Computed values

Formula & Space group & Method & Result \\
\hline
Br$_{12}$Rb$_{3}$Sn$_{4}$ & Im$\bar{3}$, #204 & r2SCAN+rVV10 & energy above the ground-state hull 69 meV/atom; crystal binding energy relative to isolated atoms 2.97 eV per atom; electronic DOS g(E$_{F}$) 0.14 per eV per atom; unrenormalized Sommerfeld coefficient γ$_{0}$ 6.3 mJ/(mol K²); ρ 3.91 g cm⁻³; E$_{form}$ (SOC) -1.164 eV per atom \\
Ga$_{3}$PdRh$_{4}$ & P4/mmm, #123 & r2SCAN meta-GGA & energy above the ground-state hull 48 meV/atom; crystal binding energy relative to isolated atoms 4.83 eV per atom; electronic DOS g(E$_{F}$) 0.65 per eV per atom; unrenormalized Sommerfeld coefficient γ$_{0}$ 12.32 mJ/(mol K²); ρ 10.91 g cm⁻³ \\
ordered W$_{0.5}$Mo$_{0.5}$Cr$_{7}$ & P4/mmm, #123 & r2SCAN meta-GGA & energy above the ground-state hull 69 meV/atom; crystal binding energy relative to isolated atoms 3.83 eV per atom; electronic DOS g(E$_{F}$) 0.15 per eV per atom; unrenormalized Sommerfeld coefficient γ$_{0}$ 2.80 mJ/(mol K²); ρ 7.91 g cm⁻³; E$_{form}$ (SOC) 0.070 eV per atom \\
CuRh$_{3}$Zn$_{4}$ & I4/mmm, #139 & r2SCAN meta-GGA & energy above the ground-state hull 0.0 meV/atom; crystal binding energy relative to isolated atoms 3.68 eV per atom; electronic DOS g(E$_{F}$) 0.25 per eV per atom; unrenormalized Sommerfeld coefficient γ$_{0}$ 4.80 mJ/(mol K²); ρ 10.05 g cm⁻³ \\
Al$_{3}$Hf$_{2}$Sc$_{3}$ & Immm, #71 & r2SCAN meta-GGA & energy above the ground-state hull 86 meV/atom; crystal binding energy relative to isolated atoms 4.77 eV per atom; electronic DOS g(E$_{F}$) 0.55 per eV per atom; unrenormalized Sommerfeld coefficient γ$_{0}$ 10.48 mJ/(mol K²); ρ 5.88 g cm⁻³; E$_{form}$ (SOC) -0.323 eV per atom \\
MgNiRh$_{14}$ & P4/mmm, #123 & r2SCAN meta-GGA & energy above the ground-state hull 38 meV/atom; crystal binding energy relative to isolated atoms 5.20 eV per atom; electronic DOS g(E$_{F}$) 1.10 per eV per atom; unrenormalized Sommerfeld coefficient γ$_{0}$ 41.6 mJ/(mol K²); ρ 11.56 g cm⁻³ \\
CoGa$_{3}$Pr$_{8}$ & P6$_{3}$mc, #186 & r2SCAN meta-GGA & energy above the ground-state hull 0.0 meV/atom; electronic DOS g(E$_{F}$) 0.28 per eV per atom; unrenormalized Sommerfeld coefficient γ$_{0}$ 8.0 mJ/(mol K²); ρ 6.78 g cm⁻³; total magnetization excluding 4f moments 0.07 μB per formula unit \\
As$_{4}$Ca$_{2}$Pd$_{3}$Zn & P$\bar{4}$m2, #115 & r2SCAN meta-GGA & energy above the ground-state hull 74 meV/atom; crystal binding energy relative to isolated atoms 3.68 eV per atom; electronic DOS g(E$_{F}$) 0.38 per eV per atom; unrenormalized Sommerfeld coefficient γ$_{0}$ 9.0 mJ/(mol K²); ρ 6.62 g cm⁻³ \\